DFT results

Gd4Hf3O12 [P-1]; r2SCAN meta-GGA; energy above hull: 0.0 meV/atom; cohesive energy: 7.44 eV/atom; density: 8.74 g/cm³; formation energy with spin-orbit coupling: -3.795 eV/atom
Ag3SbTe3 [R-3]; r2SCAN+rVV10; energy above hull: 36 meV/atom; cohesive energy: 2.89 eV/atom; density: 7.24 g/cm³; formation energy with spin-orbit coupling: -0.053 eV/atom
Rb2SrCr2O8 [R-3m]; r2SCAN meta-GGA; energy above hull: 0.0 meV/atom; cohesive energy: 4.87 eV/atom; density: 3.93 g/cm³
Cs3Hg2PdF9 [P-3m1]; r2SCAN meta-GGA; energy above hull: 7 meV/atom; cohesive energy: 3.17 eV/atom; density: 6.47 g/cm³; formation energy with spin-orbit coupling: -2.168 eV/atom
CuGaZrSe3 [Cmcm]; r2SCAN meta-GGA; energy above hull: 135 meV/atom; cohesive energy: 4.22 eV/atom; density: 5.78 g/cm³
La3YbO4Se3 [Amm2]; r2SCAN meta-GGA; energy above hull: 17 meV/atom; cohesive energy: 5.99 eV/atom; density: 6.63 g/cm³; formation energy with spin-orbit coupling: -3.019 eV/atom
LiCaN [Pnma]; r2SCAN meta-GGA; energy above hull: 0.0 meV/atom; cohesive energy: 3.59 eV/atom; density: 2.39 g/cm³
Tl3MoBr7 [Cm]; r2SCAN+U+rVV10; energy above hull: 52 meV/atom; density: 6.10 g/cm³; formation energy with spin-orbit coupling: -0.777 eV/atom
LiAgCaBr4 [Imma]; r2SCAN+rVV10; energy above hull: 22 meV/atom; cohesive energy: 3.43 eV/atom; density: 4.07 g/cm³
C14H13NO4S [P-1]; r2SCAN+rVV10; energy above hull: 203 meV/atom; cohesive energy: 5.03 eV/atom; density: 1.54 g/cm³
minyulite (KAl2(PO4)2(OH)·4H2O); r2SCAN+rVV10; energy above hull: 0.0 meV/atom; cohesive energy: 4.72 eV/atom; density: 2.51 g/cm³; vs experiment: density 2.45 g/cm³ (minyulite, specific gravity)
C26H30I6N4S2 [P-1]; r2SCAN+rVV10; energy above hull: 181 meV/atom; cohesive energy: 4.54 eV/atom; density: 2.45 g/cm³; formation energy with spin-orbit coupling: -0.062 eV/atom